DFT (PBEsol) gives F6 Li1 Pd1 Rb1 (P312, trigonal) a cell volume of 146.3 Å³, a number of formula units Z of 1 and a volume per atom of 16.25 Å³.
PET-OMat-S (machine-learned potential) gives Co5 Ta1 Ti6 (Immm, orthorhombic) a cell volume (Z = 2) of 332.5 Å³.